Li6Np2O7 in P-1 was studied in DFT (r2SCAN), where its volume equals 12.3 Å³ per atom.
NaFeUN3 in P2_1/m, #11 was studied in DFT (r2SCAN), where its formation energy per atom equals -0.79 eV atom⁻¹.
Within TASK, MgBi2O4(010) surface in C2/m, #12 (t_film = 8.4 Å) is found to have a calculated minimum direct band gap of 3.539 eV.
Within r2SCAN+U, InCr2F6 in C2, #5 is found to have a volume of 16.6 Å³ per atom.
Within HSE06+D3, ordered ZnTe0.5Se0.5 in R3m, #160 is found to have a net magnetic moment μ of 0.00 Bohr magnetons per atom.
Ti5Ni6Al in Immm was studied in DFT (r2SCAN), where its formation energy per atom equals -0.43 eV atom⁻¹.
Within DFT (r2SCAN), BaPtGa3 in I4mm, #107 is found to have a worst-axis ρ_0λ of 22.4 ×10⁻¹⁶ Ω m².
Li2CaZrF8 in I-4 was studied in r2SCAN shifted to the HSE06 gap, where its long-wavelength refractive index equals 1.49, its clamped-ion dielectric permittivity ε(∞) equals 2.23, its refractive index at a wavelength of 589 nm equals 1.50, its birefringence Δn at long wavelengths equals 0.010, its birefringence at 589 nm equals 0.011 and its Abbe number equals 92.
LaYN2(110) surface in Pna2_1, #33 was studied in DFT (r2SCAN), where its E_surf equals 1.01 J/m2.
Within DFT (r2SCAN), Cu3Al in P63/mmc is found to have a mean Bader basin volume V_Bader of Cu of 13.7 Å³ and a mean Bader basin volume V_Bader of Al of 7.2 Å³.
BaPdGa in P213 was studied in DFT (r2SCAN), where its ε_2 at 3 eV excluding the intraband (Drude) term equals 9.5 and its ε_2 at 5 eV excluding the intraband (Drude) term equals 3.2.
Within DFT (r2SCAN), In5Bi in C2/m, #12 is found to have an In 5s projected DOS at the Fermi level (states/eV per In atom) of 0.10, an In 5p projected DOS at the Fermi level (states/eV per In atom) of 0.35, a Bi 6s projected DOS at the Fermi level (states/eV per Bi atom) of 0.034 and a Bi 6p projected DOS at the Fermi level (states/eV per Bi atom) of 0.58.
Cs2SnBr2Cl2 in I4/mmm was studied in r2SCAN+rVV10, where its electric field gradient V_zz at Cs equals -1.20 ×10²¹ V/m², its EFG asymmetry (Cs) equals 0.00, its abs(C_Q) for Cs equals 0.100 MHz, its highest Cs NQR frequency equals 0.021 MHz, its electric field gradient V_zz at Sn equals -1.72 ×10²¹ V/m² and its EFG asymmetry (Sn) equals 0.00.
TmNi2SbO6 in R3, #146 was studied in r2SCAN+U shifted to the HSE06 gap, where its long-wavelength refractive index equals 1.98, its clamped-ion dielectric permittivity ε(∞) equals 3.93, its refractive index at a wavelength of 589 nm equals 2.02, its birefringence Δn at long wavelengths equals 0.020, its birefringence at 589 nm equals 0.021 and its Abbe number equals 35.
Within r2SCAN+rVV10, a film of HfW2(110) (Fd-3m) on Dy2O3(110) (Ia-3) (remark: this method failed a lab check: work of separation) is found to have an interface separation energy of 2.45 J/m2.
Within hybrid DFT (HSE06), RbLuS2 in R-3m is found to have a clamped-ion dielectric permittivity ε(∞) of 4.41, a refractive index n of 2.10, an optical birefringence of 0.181, an electronic zero-frequency reflectivity R(0) of 0.126 and a high-frequency polarizability α_∞ of 13.0 Å³ per formula unit.